Simulation summary

When CaGa2Br6 (space group R3, No. 146) is calculated with r2SCAN+rVV10, the shortest Ga–Ga distance is 2.36 Å, the minimum Ga–Br interatomic distance is 2.39 Å and the minimum Ca–Br interatomic distance is 2.95 Å.
We ran r²SCAN on Au2InSn (space group Pmmn, No. 59) and found that its shortest Au–Au distance is 2.80 Å, its minimum Au–In interatomic distance is 2.85 Å and its minimum Au–Sn interatomic distance is 2.85 Å.
When SrCa2ZnF8 (space group P2/m, No. 10) is calculated with r²SCAN, the minimum Zn–F interatomic distance is 2.06 Å, the minimum Ca–F interatomic distance is 2.30 Å and the minimum Sr–F interatomic distance is 2.39 Å.
We ran r2SCAN+rVV10 on CsAg3ZrTe4 (space group P2_1/m, No. 11) and found that its minimum Zr–Te interatomic distance is 2.69 Å, its minimum Ag–Te interatomic distance is 2.79 Å, its shortest Ag–Ag distance is 2.82 Å and its minimum Cs–Te interatomic distance is 3.87 Å.
When NaCaFe2Si4O12 (space group P1) is calculated with r2SCAN+U, the minimum Si–O interatomic distance is 1.59 Å, the minimum Fe–O interatomic distance is 1.96 Å, the minimum Ca–O interatomic distance is 2.31 Å and the minimum Na–O interatomic distance is 2.36 Å.
We ran r²SCAN on SrPdP (space group Pmc21) and found that its minimum Pd–P interatomic distance is 2.30 Å, its minimum Sr–P interatomic distance is 3.13 Å and its minimum Sr–Pd interatomic distance is 3.15 Å.
When Ba2CuAu3Ge4 (space group P-4m2) is calculated with r²SCAN, the minimum Au–Ge interatomic distance is 2.61 Å, the minimum Cu–Ge interatomic distance is 2.61 Å and the minimum Ba–Cu interatomic distance is 3.47 Å.
When ZrNb4 (space group C2/m, No. 12) is calculated with r²SCAN, the shortest Nb–Nb distance is 2.83 Å and the minimum Zr–Nb interatomic distance is 2.94 Å.
We ran r²SCAN on CaYIr4 (space group F-43m) and found that its shortest Ir–Ir distance is 2.66 Å, its minimum Ca–Ir interatomic distance is 3.12 Å and its minimum Y–Ir interatomic distance is 3.12 Å.
We ran r²SCAN on Y4CuIn3 (space group P4/mmm, No. 123) and found that its minimum Y–Cu interatomic distance is 3.01 Å and its minimum Y–In interatomic distance is 3.27 Å.
We ran r²SCAN on TbRhGe2 (space group Immm, No. 71) and found that its minimum Rh–Ge interatomic distance is 2.44 Å, its shortest Ge–Ge distance is 2.46 Å, its minimum Tb–Ge interatomic distance is 2.96 Å and its minimum Tb–Rh interatomic distance is 3.17 Å.
When Ti5InAl4 (space group P4/mmm, No. 123) is calculated with r²SCAN, the minimum Ti–Al interatomic distance is 2.80 Å and the shortest In–In distance is 2.85 Å.
When SrCa3Au (space group Cm, No. 8) is calculated with r²SCAN, the minimum Ca–Au interatomic distance is 2.98 Å and the minimum Sr–Au interatomic distance is 3.24 Å.
We ran r²SCAN on AgCuS (space group Fddd, No. 70) and found that its minimum Cu–S interatomic distance is 2.15 Å and its minimum Ag–S interatomic distance is 2.64 Å.
When Ca2MnIr2 (space group Immm, No. 71) is calculated with r²SCAN, the shortest Ir–Ir distance is 2.55 Å, the minimum Mn–Ir interatomic distance is 2.56 Å and the minimum Ca–Ir interatomic distance is 3.06 Å.
We ran r²SCAN on La2Au3Al (space group Fmmm, No. 69) and found that its minimum Au–Al interatomic distance is 2.55 Å and its minimum La–Au interatomic distance is 3.25 Å.
We ran r2SCAN+rVV10 on K3Pr2HoS6 (space group C2/m, No. 12) and found that its minimum Ho–S interatomic distance is 2.76 Å, its minimum Pr–S interatomic distance is 2.87 Å and its minimum K–S interatomic distance is 3.16 Å.
When La2Pt3SnGe4 (space group P-4m2, No. 115) is calculated with r²SCAN, the minimum Pt–Ge interatomic distance is 2.45 Å, the minimum Sn–Ge interatomic distance is 2.71 Å and the minimum La–Ge interatomic distance is 3.32 Å.
When Mn2FeIr9 (space group P4/mmm, No. 123) is calculated with r²SCAN, the minimum Fe–Ir interatomic distance is 2.69 Å, the shortest Ir–Ir distance is 2.69 Å and the minimum Mn–Ir interatomic distance is 2.70 Å.
We ran r2SCAN+U on Ba2LuCrO6 (space group Fm-3m, No. 225) and found that its minimum Cr–O interatomic distance is 1.89 Å, its minimum Lu–O interatomic distance is 2.19 Å and its minimum Ba–O interatomic distance is 2.89 Å.
When La4Al3Si (space group Pmm2) is calculated with r²SCAN, the minimum Al–Si interatomic distance is 2.60 Å, the shortest Al–Al distance is 2.64 Å, the minimum La–Si interatomic distance is 3.26 Å and the minimum La–Al interatomic distance is 3.27 Å.
When Ti8AuSn2 (space group C2/m) is calculated with r²SCAN, the minimum Ti–Au interatomic distance is 2.73 Å, the shortest Ti–Ti distance is 2.73 Å and the minimum Ti–Sn interatomic distance is 2.86 Å.
When Rb6Hg3F14 (space group P3) is calculated with r²SCAN, the minimum Hg–F interatomic distance is 2.08 Å and the minimum Rb–F interatomic distance is 2.73 Å.
When C14H8Mn2N2O10 (space group P2_1/c, No. 14) is calculated with r2SCAN+rVV10, the minimum H–O interatomic distance is 0.98 Å, the minimum H–C interatomic distance is 1.08 Å, the minimum C–O interatomic distance is 1.25 Å, the minimum N–C interatomic distance is 1.33 Å, the shortest C–C distance is 1.38 Å and the minimum Mn–O interatomic distance is 2.10 Å.
We ran r²SCAN on NaLi2Np3Se6 (space group C2/m, No. 12) and found that its minimum Li–Se interatomic distance is 2.92 Å, its minimum Np–Se interatomic distance is 2.92 Å and its minimum Na–Se interatomic distance is 2.97 Å.
We ran r2SCAN+rVV10 on K3AtBr2 (space group P-3m1, No. 164) and found that its minimum K–Br interatomic distance is 3.30 Å and its minimum K–At interatomic distance is 3.54 Å.
When RbK2Bi (space group Fm-3m, No. 225) is calculated with r2SCAN+rVV10, the minimum K–Bi interatomic distance is 3.72 Å and the minimum Rb–K interatomic distance is 3.72 Å.
We ran r²SCAN on Cs2RbK2ReO6 (space group C2/m, No. 12) and found that its minimum Re–O interatomic distance is 1.90 Å, its minimum K–O interatomic distance is 2.73 Å, its minimum Rb–O interatomic distance is 2.75 Å and its minimum Cs–O interatomic distance is 2.84 Å.
When Cu3Sn (space group R-3m) is calculated with r²SCAN, the shortest Cu–Cu distance is 2.46 Å and the minimum Cu–Sn interatomic distance is 2.81 Å.
We ran r²SCAN on HfNbMn4 (space group F-43m) and found that its shortest Mn–Mn distance is 2.54 Å, its minimum Hf–Mn interatomic distance is 2.98 Å and its minimum Nb–Mn interatomic distance is 2.98 Å.
We ran r²SCAN on CaPdAuGa2 (space group I-4m2, No. 119) and found that its shortest Ga–Ga distance is 2.52 Å, its minimum Au–Ga interatomic distance is 2.54 Å, its minimum Pd–Ga interatomic distance is 2.54 Å and its minimum Ca–Pd interatomic distance is 3.34 Å.
When RbTl2UBr6 (space group R3, No. 146) is calculated with r2SCAN+U, the minimum U–Br interatomic distance is 2.93 Å, the minimum Tl–Br interatomic distance is 3.29 Å and the minimum Rb–Br interatomic distance is 3.36 Å.